Simulation summary

glassy Al₀.₃₉Si₀.₃₉La₀.₂₂O₀.₉₅₆N₀.₄₉₃ was studied in HSE06 hybrid DFT (remark: a learned potential made the glass), where its calculated gap with tail states equals 4.167 eV.

Within HSE06 hybrid DFT, glassy 37Al₂O₃–63SiO₂ (mol%) (remark: a learned potential made the glass) is found to have a calculated gap with tail states of 5.615 eV.

glassy 44.7La₂O₃–22.8Al₂O₃–24.6SiO₂–7.9Ta₂O₅ (mol%) was studied in r2SCAN meta-GGA (remark: a learned potential made the glass), where its calculated gap with tail states equals 4.333 eV.

Within HSE06 hybrid DFT, glassy Mg₀.₅₅Si₀.₄₅O₁.₀₁₉N₀.₂₈₇ (remark: a learned potential made the glass) is found to have a calculated gap with tail states of 4.279 eV.